DFT results

Calculations on Ag1 Ba1 La1 Se3 in Cmcm, No. 63 with r²SCAN+rVV10 yield an Ag 4d orbital occupancy per atom of 9.8, a mean energy of the filled silver 4d states measured from the valence band edge of -3.70 eV, a Ba 5p orbital occupancy per atom of 6.0, a mean energy of the filled barium 5p states measured from the valence band edge of -12.67 eV, a La 5d orbital occupancy per atom of 1.9 and a La 4f orbital occupancy per atom of 0.2.
With GW (G₀W₀@r²SCAN), we obtain for Ba2 Mn1 O6 Te1 in Fm-3m, No. 225 a computed VBM–CBM gap of 2.26 eV.
With rev-vdW-DF2, we obtain for C1 I1 N1 in Pmmn, No. 59 a hole effective mass mh* harmonically averaged over directions of 1.104 mₑ.
With PET-OMat-S (machine-learned potential), we obtain for Hf4Nb3 in I4/mmm a lowest zone-center optical phonon frequency (negative if imaginary) of 51.85 cm^-1.